Computed values

At the r2SCAN, quasi-harmonic to first order level, TiGeO₄ (P2/c) shows an average linear CTE at room temperature (r2SCAN) of 6.2 10⁻⁶/K, an average linear thermal expansion coefficient from 300 to 1000 K calculated with r2SCAN of 7.8 10⁻⁶/K, a mode-averaged Grüneisen parameter at room temperature calculated with the r²SCAN functional of 1.47 and a constant-volume thermal pressure coefficient at room temperature from the r2SCAN functional of 4.45 MPa/K.
At the r2SCAN, quasi-harmonic to first order level, SrCu₄Zn₂ (P2₁/c) shows an average linear CTE at room temperature (r2SCAN) of 19.7 10⁻⁶/K, a mode-averaged Grüneisen parameter at room temperature calculated with the r²SCAN functional of 1.70 and a constant-volume thermal pressure coefficient at room temperature from the r2SCAN functional of 4.32 MPa/K.
At the r2SCAN, quasi-harmonic to first order level, Mn₃Co₃Ga₂ (R3m) shows an average linear CTE at room temperature (r2SCAN) of 12.1 10⁻⁶/K, an average linear thermal expansion coefficient from 300 to 1000 K calculated with r2SCAN of 13.0 10⁻⁶/K, a mode-averaged Grüneisen parameter at room temperature calculated with the r²SCAN functional of 1.62 and a constant-volume thermal pressure coefficient at room temperature from the r2SCAN functional of 5.08 MPa/K.
According to r2SCAN, quasi-harmonic to first order, Ca₃MoO₆ (R3̄) has an average linear CTE at room temperature (r2SCAN) of 8.35 10⁻⁶/K, an average linear thermal expansion coefficient from 300 to 1000 K calculated with r2SCAN of 9.8 10⁻⁶/K, a mode-averaged Grüneisen parameter at room temperature calculated with the r²SCAN functional of 1.22 and a constant-volume thermal pressure coefficient at room temperature from the r2SCAN functional of 2.85 MPa/K.